Computed values

| crystal | symmetry | method | result |
|---|---|---|---|
| LiNbO3-type ZnGeO3 | R3c | r²SCAN+rVV10 | volume of the conventional unit cell (hexagonal axes, Z = 6) 282.3 Å³ |
| AgAuI₆Tc | R3 | r²SCAN+rVV10 | volume of the conventional unit cell (hexagonal axes, 27 atoms) 889.7 Å³ |
| BiSbSeTe₂ | P2/m | optB88-vdW | volume of the conventional unit cell 337.2 Å³; number of formula units Z 2; volume per atom 33.72 Å³ |
| V3Pb | Cmcm | optB88-vdW | volume of the conventional unit cell (Z = 4) 270.0 Å³ |
| Hf4AuIn3 | I4/mmm | DFT (PBEsol) | volume of the conventional unit cell (Z = 2) 322.0 Å³ |
| AgNb₃ | Pm3̄m | WC | volume of the conventional unit cell 69.83 Å³; number of atoms in the cell 4; volume per atom 17.46 Å³ |
| BaSr2Ca3Mg6 | C2/m | r2SCAN meta-GGA | volume of the conventional unit cell 837.5 Å³; number of formula units Z 2 |
| NaCl3 | Cmcm | r2SCAN meta-GGA | volume of the conventional unit cell (16 atoms) 416.3 Å³ |
| Sr2CmTaO6 | P1 | r2SCAN meta-GGA | volume of the conventional unit cell 292.6 Å³; number of atoms in the cell 20; volume per atom 14.63 Å³ |
| TlSe-type thallium indium selenide | - | DFT-LDA | volume of the conventional unit cell (16 atoms) 421.7 Å³ |
| Ca₂MoO₈W | I4̄ | DFT-LDA | volume of the conventional unit cell 292.0 Å³; number of formula units Z 2; volume per atom 12.17 Å³ |
| SrIn2S4 | Cmcm | r2SCAN meta-GGA | volume of the conventional unit cell (Z = 4) 638.7 Å³; volume per atom 22.81 Å³ |
| Sc6Sn2O | Fm-3m | MACE-MPA-0 (machine-learned potential) | volume of the conventional unit cell (Z = 4) 735.2 Å³ |
| γ-titanium monoaluminide | - | EAM (force field) | volume of the conventional unit cell (Z = 1) 34.78 Å³ |
| Ni3Pt4Cu | P4/mmm | SevenNet-l3i5 (machine-learned potential) | volume of the conventional unit cell 106.5 Å³; number of atoms in the cell 8 |
| NbSe₃TeW | P3m1 | r²SCAN+D3(BJ)-ATM | volume of the conventional unit cell 136.7 Å³; number of atoms in the cell 6 |